Calculated properties

With the Wannier-Mott model (on r2SCAN's masses and permittivity), we obtain for Mo2Se3S (P3m1) an a_exc (Wannier-Mott) of 12.5 Å and an Eb (Wannier-Mott) of 0.050 eV.

Calculations on roquesite (CuInS2) with r2SCAN meta-GGA yield an ε_elec from r2SCAN of 9.22. Experiment gives it an electronic permittivity of 6.3 (298 K, from refractive index squared).